Computed values

corundum-type Cr2O3, r2SCAN+U relaxed structure; HLE17; calculated bandgap 2.44 eV [lab value: band gap = 3.5 eV (eskolaite)]
trigonal BaPtBiO6 (P312), +1% [11-20] uniaxial strain, lateral dimensions fixed; HSE06; calculated bandgap 0.00 eV
orthorhombic RbLaTeCl2 (Cmcm); HSE06; calculated bandgap 1.88 eV
TiCoPdGa (F-43m); r2SCAN; calculated bandgap 0.00 eV
monoclinic HoCdMnScO6 (Pm); r²SCAN+U (remark: 4f levels left out); calculated bandgap 1.20 eV
rhombohedral Ac2H4Se (R-3m); HSE06; calculated bandgap 3.55 eV
monoclinic In5Ga3P4As4 (Cm), (010) biaxial strain, ε∥ = +1.5%, ε⊥ = 0; HSE06; calculated bandgap 0.79 eV
VTeS (P2/m), no spin; HSE06+D3(BJ); calculated bandgap 0.00 eV
MgH2OCl2 (Pnma), (001) surface, 5.6 Å film; v2-sregTM; calculated bandgap 4.35 eV
monoclinic SrCa2F7 (Cm); HSE06; calculated bandgap 2.85 eV
trigonal TiAt2 (P-3m1); HSE06; calculated bandgap 2.28 eV
Ba3Sr2Ti5O15 (C2/m), on the r2SCAN structure; CAM-B3LYP; calculated bandgap 6.32 eV [lab value: Ba0.6Sr0.4TiO3 (alloy, Pm-3m): optical gap = 3.1 eV (ceramic, UV-vis absorption)]